DFT results

Within r2SCAN+rVV10, F₃H₆InN₂ (space group C2/m) is found to have a ⟨V_Bader⟩(In) of 11.7 Å^3, a ⟨V_Bader⟩(N) of 15.4 Å^3, a ⟨V_Bader⟩(H) of 3.1 Å^3 and a ⟨V_Bader⟩(F) of 16.4 Å^3.
C₃₀H₁₄CuF₈O₄ (space group P1̄) was studied in r2SCAN+rVV10, where its ⟨V_Bader⟩(Cu) equals 12.9 Å^3, its ⟨V_Bader⟩(H) equals 6.3 Å^3, its ⟨V_Bader⟩(C) equals 9.7 Å^3, its ⟨V_Bader⟩(O) equals 14.8 Å^3 and its ⟨V_Bader⟩(F) equals 15.4 Å^3.
FeH₂LiO₆P₂ (space group I4̄2d) was studied in r2SCAN+U, where its ⟨V_Bader⟩(Li) equals 3.2 Å^3, its ⟨V_Bader⟩(Fe) equals 7.5 Å^3, its ⟨V_Bader⟩(H) equals 10.5 Å^3, its ⟨V_Bader⟩(P) equals 3.7 Å^3 and its ⟨V_Bader⟩(O) equals 16.2 Å^3.
Within r2SCAN meta-GGA, Ce₃LiPa₃S₈ (space group R3̄m) is found to have a ⟨V_Bader⟩(Li) of 3.9 Å^3, a ⟨V_Bader⟩(Ce) of 21.1 Å^3, a ⟨V_Bader⟩(Pa) of 21.2 Å^3 and a ⟨V_Bader⟩(S) of 28.2 Å^3.
Sc2FeGa3 (space group P-1) was studied in r2SCAN meta-GGA, where its ⟨V_Bader⟩(Sc) equals 11.7 Å^3, its ⟨V_Bader⟩(Fe) equals 17.7 Å^3 and its ⟨V_Bader⟩(Ga) equals 20.5 Å^3.
Ir₃RhTa₄ (space group Pmmm) was studied in r2SCAN meta-GGA, where its ⟨V_Bader⟩(Ta) equals 13.0 Å^3, its ⟨V_Bader⟩(Rh) equals 16.8 Å^3 and its ⟨V_Bader⟩(Ir) equals 19.1 Å^3.
Within r2SCAN meta-GGA, MgNi₆P₄ (space group P6̄m2) is found to have a ⟨V_Bader⟩(Mg) of 5.4 Å^3, a ⟨V_Bader⟩(Ni) of 10.6 Å^3 and a ⟨V_Bader⟩(P) of 15.2 Å^3.
EuTl₂Y (space group P4/mmm) was studied in r2SCAN meta-GGA, where its ⟨V_Bader⟩(Eu) equals 22.9 Å^3, its ⟨V_Bader⟩(Y) equals 18.6 Å^3 and its ⟨V_Bader⟩(Tl) equals 37.2 Å^3.
SnNbO4 (space group Cm) was studied in r2SCAN meta-GGA, where its ⟨V_Bader⟩(Sn) equals 15.1 Å^3, its ⟨V_Bader⟩(Nb) equals 9.2 Å^3 and its ⟨V_Bader⟩(O) equals 13.8 Å^3.
Within r2SCAN meta-GGA, Sc4RhPd2 (space group R-3m) is found to have a ⟨V_Bader⟩(Sc) of 12.0 Å^3, a ⟨V_Bader⟩(Rh) of 24.3 Å^3 and a ⟨V_Bader⟩(Pd) of 31.8 Å^3.
Ag₂AlCa₆ (space group Fmmm) was studied in r2SCAN meta-GGA, where its ⟨V_Bader⟩(Ca) equals 19.7 Å^3, its ⟨V_Bader⟩(Ag) equals 54.2 Å^3 and its ⟨V_Bader⟩(Al) equals 52.6 Å^3.
Eu2AmMoO6 (space group P-1) was studied in r2SCAN+U, where its ⟨V_Bader⟩(Eu) equals 17.4 Å^3, its ⟨V_Bader⟩(Am) equals 16.7 Å^3, its ⟨V_Bader⟩(Mo) equals 10.6 Å^3 and its ⟨V_Bader⟩(O) equals 13.4 Å^3.